DFT results

1. Pd2Pt5Al [I4/mmm]: r²SCAN hull distance 0.0 meV atom⁻¹, cohesive energy 5.42 eV per atom, DOS at EF 0.87 per eV per atom, Sommerfeld constant without mass enhancement 16.40 mJ/(mol K²), theoretical density 16.93 g/cc, E_form (SOC) -0.382 eV per atom
2. TiRuAs [P-62m]: r²SCAN hull distance 35 meV atom⁻¹, cohesive energy 5.39 eV per atom, DOS at EF 0.95 per eV per atom, Sommerfeld constant without mass enhancement 6.72 mJ/(mol K²), theoretical density 8.31 g/cc
3. La8As4Se3S [R-3m]: r²SCAN+rVV10 hull distance 4 meV atom⁻¹, cohesive energy 5.70 eV per atom, DOS at EF 0.40 per eV per atom, Sommerfeld constant without mass enhancement 15.2 mJ/(mol K²), theoretical density 6.13 g/cc
4. RuRh4Pd [P4/mmm]: r²SCAN hull distance 53 meV atom⁻¹, cohesive energy 5.31 eV per atom, DOS at EF 1.34 per eV per atom, Sommerfeld constant without mass enhancement 19.02 mJ/(mol K²), theoretical density 12.35 g/cc